Calculated properties

Crystal; Method; Remark; Result
CeO₂ (111) (Fm3̄m)/BP (111)B (F4̄3m) interface; r2SCAN+rVV10; -; work of separation 1.10 J m-2
Bi₂GeTe₄ (0001) (R3̄m)/La₂O₃ (0001) (P3̄m1) interface; r2SCAN+rVV10; -; "work of separation 0.306 J m-2; minimum distance across the interface d_min 3.24 Å; potential step due to the interface dipole 0.119 eV"
ScTaO₄ (110) (P2/c)/CaB₂O₄ (101) (Pbcn) interface; r2SCAN+rVV10; -; "work of separation 0.79 J m-2; minimum distance across the interface d_min 1.50 Å; potential step due to the interface dipole 0.85 eV"
CuMnAs (001) (P4/nmm)/LaAlO₃ (100) (Pm3̄m) interface; r2SCAN+rVV10; this method failed a lab check: work of separation; work of separation 2.01 J m-2
TiC (001)–Sc (0001) interface; r2SCAN+rVV10; -; "work of separation 3.31 J m-2; metal–substrate work of adhesion W_a (not exceeding 2σ_metal) 3.00 J m-2; contact angle (CA) 0 °; vertical distance across the interface 1.98 Å"
Fm-3m Al(111) on Pnma CaMnO3(100); r2SCAN+rVV10; this method failed a lab check: work of separation; work of separation 3.24 J m-2
Fm-3m Pt(111) on P212121 GeF2(101); r2SCAN+rVV10; this method failed a lab check: work of separation; work of separation 1.31 J m-2
I41/amd HfSiO4(100) on P4mm PbTiO3(100); r2SCAN+rVV10; -; "work of separation 1.61 J m-2; minimum distance across the interface d_min 1.90 Å; potential step due to the interface dipole 1.78 eV"
AgAlTe₂ (110) (I4̄2d)/As₂Te₃ (201) (C2/m) interface; r2SCAN+rVV10; -; "work of separation 0.23 J m-2; minimum distance across the interface d_min 2.72 Å; potential step due to the interface dipole 0.52 eV"
CdTe (110) (F4̄3m)/Ag₂BaGeS₄ (001) (I4̄2m) interface; r2SCAN+rVV10; -; "work of separation 0.405 J m-2; minimum distance across the interface d_min 2.65 Å; potential step due to the interface dipole 0.103 eV"
TaN (101̄1) (P6̄m2)/Pb₂O₃ (100) (P2₁/c) interface; r2SCAN+rVV10; this method failed a lab check: work of separation; work of separation 4.18 J m-2
KHoS₂ (101̄4) (R3̄m)/In₆S₇ (100) (P2₁/m) interface; r2SCAN+rVV10; -; "work of separation 0.723 J m-2; minimum distance across the interface d_min 2.64 Å; potential step due to the interface dipole -0.672 eV"
P63/m Nb3Se4(10-10) on P63/mmc V2AlC(0001); r2SCAN+rVV10; -; "work of separation 2.47 J m-2; minimum distance across the interface d_min 2.34 Å; contact potential difference Φ(film) − Φ(substrate) 0.13 eV"
TlBiS₂ (0001) (R3̄m)/Sb₂Te₃ (0001) (R3̄m) interface; r2SCAN+rVV10; -; "work of separation 0.267 J m-2; minimum distance across the interface d_min 3.46 Å; potential step due to the interface dipole -0.229 eV"
MgCu₂ (111) (Fd3̄m)/CuAl₂ (110) (I4/mcm) interface; r2SCAN+rVV10; -; "work of separation 3.41 J m-2; minimum distance across the interface d_min 2.39 Å; contact potential difference Φ(film) − Φ(substrate) 0.0250 eV"
ZnSnP₂ (110) (I4̄2d)/AlInP₂ (112) (P4̄m2) [zincblende (110)] interface, coincidence cell 2; r2SCAN+rVV10; -; "work of separation 1.92 J m-2; closest atomic contact across the interface 2.36 Å; interface dipole barrier 0.10 eV"
R-3c CaCO3(0001) on Fm-3m Xe(111); r2SCAN+rVV10; -; "work of separation 0.13 J m-2; minimum distance across the interface d_min 3.46 Å; potential step due to the interface dipole 0.24 eV"
BaS₃ (101) (P4̄2₁m)/KTbS₂ (0001) (R3̄m) interface; r2SCAN+rVV10; -; "work of separation 0.59 J m-2; minimum distance across the interface d_min 3.01 Å; potential step due to the interface dipole 3.02 eV"
YbSi₂ (112̄0) (P6/mmm)/Ag (110) (Fm3̄m) interface; r2SCAN+rVV10; -; "work of separation 1.79 J m-2; minimum distance across the interface d_min 2.40 Å; contact potential difference Φ(film) − Φ(substrate) -0.264 eV"
Rb₂TeCl₆ (111) (Fm3̄m)/ZrO₂ (101) (P4₂/nmc) interface; r2SCAN+rVV10; -; "work of separation 0.443 J m-2; minimum distance across the interface d_min 2.81 Å; potential step due to the interface dipole -0.947 eV"
RbTmS₂ (101̄1) (R3̄m)/Si (100) (Fd3̄m) interface; r2SCAN+rVV10; -; "work of separation 0.944 J m-2; minimum distance across the interface d_min 2.21 Å; potential step due to the interface dipole -2.41 eV"
AlNbO₄ (201̄) (C2/m)/Te (101̄0) (P3₁21) interface; r2SCAN+rVV10; -; "work of separation 0.26 J m-2; minimum distance across the interface d_min 3.11 Å; potential step due to the interface dipole 0.53 eV"
Zn₃P₂ (100) (P4₂/nmc)/ZrOS (110) (P2₁3) interface; r2SCAN+rVV10; -; "work of separation 1.30 J m-2; minimum distance across the interface d_min 2.05 Å; potential step due to the interface dipole 0.397 eV"
Nb₃Si (100) (P4₂/n)/Na₃Sb (101̄1) (P6₃/mmc) interface; r2SCAN+rVV10; this method failed a lab check: work of separation; work of separation 1.34 J m-2